Calculated properties

monoclinic BiGeLa$_{4}$S$_{2}$ (No. 10) by r2SCAN+rVV10 → elastic constant C$_{46}$ 19.8 GPa
monoclinic Ir$_{2}$Ni$_{2}$Rh (No. 12) by DFT (r2SCAN) → Ni-site V$_{zz}$ 0.38 ×10²¹ V/m², electric field gradient asymmetry η at the nickel nucleus 0.79, Ni NQCC (absolute value) 1.47 MHz, highest-frequency Ni NQR line 0.809 MHz, Rh-site V$_{zz}$ 2.08 ×10²¹ V/m², electric field gradient asymmetry η at the rhodium nucleus 0.37
trigonal Cl$_{2}$Fr$_{3}$I (No. 164) by r2SCAN+rVV10 → in-plane (ab) electron effective mass 0.36 mₑ, conduction-band effective mass along c 0.34 mₑ
orthorhombic B$_{2}$GaIn$_{4}$P$_{7}$ (No. 44) by DFT (r2SCAN) → maximum distance from B to its first-shell neighbors 2.205 angstrom
monoclinic Cu$_{2}$Mg$_{11}$O$_{13}$ (No. 12) by DFT (r2SCAN) → lattice vibrational free energy at 50 K 71 meV atom⁻¹, lattice vibrational free energy at 100 K 70 meV atom⁻¹, lattice vibrational free energy at 200 K 65 meV atom⁻¹, lattice vibrational free energy at 298 K 53 meV atom⁻¹, lattice vibrational free energy at 600 K -19 meV atom⁻¹, lattice vibrational free energy at 1000 K -170 meV atom⁻¹
tetragonal Al$_{4}$Au$_{3}$Rb (No. 123) by DFT (r2SCAN) → shear modulus G 20 GPa, elastic modulus 46 GPa
rhombohedral NiRu$_{2}$Sc$_{4}$Sn (No. 166) by DFT (r2SCAN) → Ni-site V$_{zz}$ 1.53 ×10²¹ V/m², electric field gradient asymmetry η at the nickel nucleus 0.00, Ni NQCC (absolute value) 5.99 MHz, highest-frequency Ni NQR line 3.00 MHz, Ru-site V$_{zz}$ -0.65 ×10²¹ V/m², electric field gradient asymmetry η at the ruthenium nucleus 0.00
Cu2S3 (Fdd2) by r2SCAN+rVV10 → K$_{0}$ 47 GPa
LiInMo3O8 (P3m1), V on Li's site by r2SCAN with HSE06 band edges (remark: further charges may be stable) → no-phonon line energy for electron trapping by the defect in charge state +2 1.46 eV, Franck-Condon shift d$_{FC}$ for capture of an electron by a center of charge +2 0.30 eV, mean phonon energy E$_{ph}$ for capture of an electron by the +2 charge state 64 meV, lower-bound Huang-Rhys factor for capture of an electron by the defect with charge +2 4.7, classical activation energy for non-radiative electron capture by a centre of charge +2 1.11 eV, free-to-bound emission peak (radiative electron capture, initial q = +2) 1.16 eV
orthorhombic Mg$_{5}$S$_{3}$Se$_{2}$ (No. 71) by MS2 (remark: doubtful) → CBM effective mass 0.32 mₑ
tetragonal AgCuZn$_{2}$ (No. 139) by DFT (r2SCAN) → phonon resistivity ρ$_{ph}$ perpendicular to c at room temperature 4.499 μΩ-cm, phonon contribution to the c-axis resistivity at room temperature 4.864 μΩ-cm, EPC constant λ 0.350, electron mean free path (EMFP) at room temperature 17.29 nm
trigonal As$_{2}$Na$_{2}$Th (No. 164), +2.4% (11$\bar{2}$0) biaxial strain, out-of-plane dimension fixed by PET-OMat-S (machine-learned potential) (remark: without LO-TO splitting) → highest-frequency Γ mode without LO–TO splitting 179 1/cm